## Ca16Mo15SiO48 (space group P-1)
r2SCAN+U results
largest atomic moment: 1.07 μB
magnetisation: 0.02 T
lead of parallel spins over the best other order: -25 meV per magnetic atom

## MnOs (space group P-6m2)
r²SCAN results
largest atomic moment: 3.28 μB
magnetisation: 0.00 T
size of the spin polarisation at Fermi level: 0.00 %
lead of parallel spins over the best other order: -283 meV per magnetic atom

## MnIn2F6 (space group Imma)
r2SCAN+rVV10 results
largest atomic moment: 4.16 μB
magnetisation: 0.00 T
lead of parallel spins over the best other order: -12 meV per magnetic atom

## NiCoO₂ (space group R3̄m, No. 166)
r²SCAN results
largest atomic moment: 2.50 μB
magnetisation: 0.32 T
lead of parallel spins over the best other order: -135 meV per magnetic atom

## Gd₂MgO₄ (space group Cmce, No. 64)
r²SCAN results
largest atomic moment: 6.84 μB
magnetisation: 0.00 T
lead of parallel spins over the best other order: -5 meV per magnetic atom

## Nb₇Fe₄Ge₂ (space group C2/m, No. 12)
r²SCAN results
largest atomic moment: 2.22 μB
magnetisation: 0.00 T
size of the spin polarisation at Fermi level: 0.00 %
lead of parallel spins over the best other order: -22 meV per magnetic atom

## AgZn2(PO4)2 (space group P21/c)
r²SCAN results
largest atomic moment: 0.49 μB
magnetisation: 0.00 T
lead of parallel spins over the best other order: -3 meV per magnetic atom

## LiMnTiO₄ (space group P4₃22, No. 95)
r2SCAN+U results
largest atomic moment: 3.33 μB
magnetisation: 0.00 T
lead of parallel spins over the best other order: -14 meV per magnetic atom

## Mn₂FeS₃ (space group I4/mmm, No. 139)
r²SCAN results
largest atomic moment: 4.26 μB
magnetisation: 0.00 T
lead of parallel spins over the best other order: -122 meV per magnetic atom

## Fr₂BiCu₃F₁₁ (space group Cm, No. 8)
r2SCAN+U results
remark: the magnetic order is undecided
largest atomic moment: 0.81 μB
magnetisation: 0.00 T
lead of parallel spins over the best other order: -25 meV per magnetic atom

## Ba6O (space group R-3)
r2SCAN+rVV10 results
largest atomic moment: 0.03 μB
magnetisation: 0.03 T
size of the spin polarisation at Fermi level: 30 %

## FeCuC (space group P1̄, No. 2)
r²SCAN results
largest atomic moment: 2.82 μB
size of the spin polarisation at Fermi level: 48 %

## Pt₂Cr₃O₇ (space group P3, No. 143)
r²SCAN results
largest atomic moment: 2.38 μB
magnetisation: 0.09 T
size of the spin polarisation at Fermi level: 5 %
lead of parallel spins over the best other order: -58 meV per magnetic atom

## Sc₁₆MnAl₄₇ (space group I4/mmm, No. 139)
r²SCAN results
largest atomic moment: 3.82 μB
magnetisation: 0.04 T
size of the spin polarisation at Fermi level: 9 %
lead of parallel spins over the best other order: 12 meV per magnetic atom

## MoSbO₅ (space group R3̄m, No. 166)
r2SCAN+rVV10 results
remark: the magnetic order is undecided
largest atomic moment: 0.41 μB
magnetisation: 0.00 T
size of the spin polarisation at Fermi level: 0.00 %

## TiTa₂ (space group P3̄m1, No. 164)
r2SCAN+D4 results
largest atomic moment: 0.44 μB
magnetisation: 0.00 T
size of the spin polarisation at Fermi level: 0.00 %
lead of parallel spins over the best other order: -9 meV per magnetic atom